Simulation summary

When C14 Laves phase KPb₂ is calculated with r2SCAN meta-GGA, the enthalpy of formation is -0.27 eV/atom.
When electrons in SnTeSe4 in P2/m is calculated with HSE06+SOC, the thermoelectric power at 300 K and a carrier density of 1e+18 cm⁻³ is -323 μV/K, the thermoelectric power at 300 K and a carrier density of 1e+19 cm⁻³ is -176 μV/K and the thermoelectric power at 300 K and a carrier density of 1e+20 cm⁻³ is -51 μV/K.
We ran r2SCAN meta-GGA on Mg₃In₂ in No. 166 and found that its computed E_g is 0.00 eV.
When Sr2NiO3F in I4mm is calculated with r2SCAN meta-GGA, the mean-field estimate of the ordering temperature is 250 K and the Weiss temperature is 248 K.
When a neutral Ga-on-Al antisite (Ga_Al) (site 3 of 3) in In₃GaAl₃N₇ in No. 8 (42-atom cell, μ_i = μ_i(pure element)) is calculated with r2SCAN+rVV10 (remark: doubtful: it includes the strain energy of another functional's geometry), the formation energy E_f is 1.86 eV.
When BiInO₃ in No. 54 is calculated with HSE06 hybrid DFT, the computed minimum direct energy gap is 2.57 eV, the computed E_gap with SO coupling is 2.45 eV, the calculated density is 7.79 g/cm3 and the decomposition energy (negative if stable) is 60 meV per atom.
When CeGdPt₆ in No. 123 is calculated with r2SCAN meta-GGA, the average Bader volume of Ce is 15.5 Å3, the average Bader volume of Gd is 14.0 Å3 and the average Bader volume of Pt is 18.6 Å3.
When Na₂Li₂Ca₄SbAsP₂ in No. 6 is calculated with DFT (PBEsol), the direction-averaged optical dielectric constant is 6.592 and the long-wavelength index of refraction (isotropic average) is 2.568.